Calculated properties

At the r2SCAN+U level, rhombohedral FeF3 shows a maximum altermagnetic spin splitting of 0.15 eV, a mean altermagnetic spin-splitting energy ⟨ΔE⟩ of 0.017 eV and an energy of the lowest non-altermagnetic order relative to the lowest altermagnetic order of 41.4 meV per magnetic atom. According to r2SCAN, LiLa2AsO6 [C2/m, monoclinic] has a me* (DOS) of 0.79 m₀, an effective density of states for electrons at T = 300 K of 1.8e+19 cm^-3, a ΔE to next CB of 0.29 eV, an effective hole mass of 1.9 m₀, a valence band DOS mass of 3.9 m₀ and an effective density of states in the valence band at 300 K of 1.9e+20 cm^-3.